With r2SCAN, we obtain for Pd15 V1 Zn4 in P4/mmm, No. 123 an energy above hull (E_hull) of 42 meV atom⁻¹, an E_coh of 3.92 eV/atom, a D(EF) of 0.95 per eV per atom, a γ_bare of 45.0 mJ/(mol K²) and a ρ of 10.92 g/cc.
With r²SCAN+U, we obtain for Cu6 Mn1 O8 in Fm-3m, No. 225 an energy above hull (E_hull) of 79 meV atom⁻¹, a D(EF) of 0.23 per eV per atom, a γ_bare of 8.2 mJ/(mol K²) and a ρ of 5.06 g/cc.
Calculations on Am1 Cs1 Te4 in P4/nbm, No. 125 with r²SCAN+rVV10 yield an energy above hull (E_hull) of 9 meV atom⁻¹, an E_coh of 3.25 eV/atom, a D(EF) of 0.48 per eV per atom, a γ_bare of 6.78 mJ/(mol K²), a ρ of 6.49 g/cc and a formation energy with SOC of -1.012 eV/atom.
Calculations on Al5 Cd1 Mn1 in Ama2, No. 40 with PBEsol+DMFT yield an electronic heat capacity coefficient of 11.228 mJ/(mol K²).
Calculations on Ba6 N6 O1 Re2 in R-3, No. 148 with r2SCAN yield a phonon contribution to the entropy (T = 50 K) of 76 J/(mol K), a phonon contribution to the entropy (T = 100 K) of 206 J/(mol K), a phonon contribution to the entropy (T = 200 K) of 392 J/(mol K), a phonon contribution to the entropy (T = 298 K) of 518 J/(mol K), a phonon contribution to the entropy (T = 600 K) of 758 J/(mol K) and a phonon contribution to the entropy (T = 1000 K) of 944 J/(mol K).
Calculations on Al11 Fe1 Sr1 in C2/m, No. 12 with r2SCAN yield an energy above hull (E_hull) of 59 meV atom⁻¹, an E_coh of 3.65 eV/atom, a D(EF) of 0.38 per eV per atom, a γ_bare of 11.7 mJ/(mol K²) and a ρ of 3.28 g/cc.
Calculations on LaP5 in P21/m with r2SCAN yield a phonon contribution to the entropy (T = 50 K) of 16.8 J/(mol K), a phonon contribution to the entropy (T = 100 K) of 50.4 J/(mol K), a phonon contribution to the entropy (T = 200 K) of 112.2 J/(mol K), a phonon contribution to the entropy (T = 298 K) of 160.2 J/(mol K), a phonon contribution to the entropy (T = 600 K) of 256.2 J/(mol K) and a phonon contribution to the entropy (T = 1000 K) of 330.6 J/(mol K).
With r2SCAN, we obtain for SrZn3In9 in C2/m an energy above hull (E_hull) of 86 meV atom⁻¹, an E_coh of 2.23 eV/atom, a D(EF) of 0.38 per eV per atom, a γ_bare of 11.6 mJ/(mol K²) and a ρ of 6.87 g/cc.
Calculations on amorphous indium zinc zirconium gallium oxide (Zn/(In+Zn+Zr+Ga) = 0.27, Zr/(In+Zn+Zr+Ga) = 0.16, Ga/(In+Zn+Zr+Ga) = 0.1) with r²SCAN+rVV10 (remark: a learned potential made the glass) yield a vibrational entropy at 300 K of 2.65 k_B per atom and a ZPE of 61.3 meV atom⁻¹.
Calculations on double perovskite Ba2ErSbO6 with r2SCAN yield a phonon contribution to the entropy (T = 50 K) of 22 J/(mol K), a phonon contribution to the entropy (T = 100 K) of 76 J/(mol K), a phonon contribution to the entropy (T = 200 K) of 174 J/(mol K), a phonon contribution to the entropy (T = 298 K) of 250 J/(mol K), a phonon contribution to the entropy (T = 600 K) of 405 J/(mol K) and a phonon contribution to the entropy (T = 1000 K) of 528 J/(mol K).
Calculations on In1 La2 Ru2 in C2/c, No. 15 with r2SCAN yield an energy above hull (E_hull) of 28 meV atom⁻¹, an E_coh of 4.95 eV/atom, a D(EF) of 0.42 per eV per atom, a γ_bare of 4.95 mJ/(mol K²) and a ρ of 8.27 g/cc.
Calculations on CaZrS3 (calcium zirconium sulfide) in Pnma, No. 62 with r2SCAN yield a Cv(50 K) of 22.5 J/(mol K), a Cv(100 K) of 63.5 J/(mol K), a Cv(200 K) of 102.0 J/(mol K), a Cv(298 K) of 113.5 J/(mol K), a Cv(600 K) of 122.0 J/(mol K) and a Cv(1000 K) of 123.5 J/(mol K).
Calculations on AgIn4SbSe8 in R3m with r²SCAN+rVV10 yield an energy above hull (E_hull) of 25 meV atom⁻¹, an E_coh of 3.26 eV/atom, a D(EF) of 0.08 per eV per atom, a γ_bare of 2.7 mJ/(mol K²), a ρ of 5.85 g/cc and a formation energy with SOC of -0.532 eV/atom.
With PBEsol+DMFT, we obtain for Pt7Ni2 in P-31m (+2.4% biaxial strain in the (11-20) plane, other dimensions held) an electronic heat capacity coefficient of 64.620 mJ/(mol K²).
Calculations on ZrTi3Fe2As3 in Amm2 with PBEsol+DMFT yield an electronic heat capacity coefficient of 61.245 mJ/(mol K²).
Calculations on Al1 Ba2 Ge2 Sr1 in Ibam, No. 72 with r2SCAN yield an energy above hull (E_hull) of 98 meV atom⁻¹, an E_coh of 3.40 eV/atom, a D(EF) of 0.32 per eV per atom, a γ_bare of 4.50 mJ/(mol K²) and a ρ of 4.45 g/cc.
Calculations on MnPtAl in P63/mmc with r²SCAN, harmonic yield a high-to-low edge ratio of the lowest-lying vibrational band gap at the r2SCAN level (1 if no gap opens) of 1.25, a r2SCAN zero-point vibrational energy of 34.0 meV atom⁻¹ and a harmonic vibrational entropy at 298 K from r2SCAN of 99.3 J/(mol K).
With r2SCAN, we obtain for Al1 Cr1 Ir1 Ti1 in F-43m, No. 216 an energy above hull (E_hull) of 38 meV atom⁻¹, an E_coh of 5.41 eV/atom, a D(EF) of 0.69 per eV per atom, a γ_bare of 6.48 mJ/(mol K²), a ρ of 9.42 g/cc and a formation energy with SOC of -0.684 eV/atom.
With r2SCAN, we obtain for B2 F8 In3 in R-3m, No. 166 an energy above hull (E_hull) of 61 meV atom⁻¹, an E_coh of 4.50 eV/atom, a D(EF) of 0.15 per eV per atom, a γ_bare of 4.7 mJ/(mol K²) and a ρ of 3.83 g/cc.
Calculations on Pr3 Tm1 in Pm-3m, No. 221 with r²SCAN, quasi-harmonic to first order, at constant pressure, with the electrons' part, if any yield a Cp(300 K) from r2SCAN of 102.8 J/(mol K).
Calculations on MoSi2-type Cr2Al (ε_[001] = +0.5%, uniaxial) with PBEsol+DMFT yield an electronic heat capacity coefficient of 9.858 mJ/(mol K²).
With r²SCAN+rVV10, we obtain for C10H8MnO6 in C2/c a phonon contribution to the entropy (T = 50 K) of 35 J/(mol K), a phonon contribution to the entropy (T = 100 K) of 92 J/(mol K), a phonon contribution to the entropy (T = 200 K) of 200 J/(mol K), a phonon contribution to the entropy (T = 298 K) of 290 J/(mol K), a phonon contribution to the entropy (T = 600 K) of 522 J/(mol K) and a phonon contribution to the entropy (T = 1000 K) of 758 J/(mol K).
With r2SCAN, we obtain for Ir1 Mo1 Nb1 Ti1 in F-43m, No. 216 an energy above hull (E_hull) of 0.0 meV atom⁻¹, an E_coh of 6.55 eV/atom, a D(EF) of 0.30 per eV per atom, a γ_bare of 2.84 mJ/(mol K²), a ρ of 11.34 g/cc and a formation energy with SOC of -0.585 eV/atom.
With r2SCAN, we obtain for N1 Ni2 Sc6 in P2_1/c, No. 14 an energy above hull (E_hull) of 21 meV atom⁻¹, an E_coh of 4.95 eV/atom, a D(EF) of 1.06 per eV per atom, a γ_bare of 22.50 mJ/(mol K²) and a ρ of 4.12 g/cc.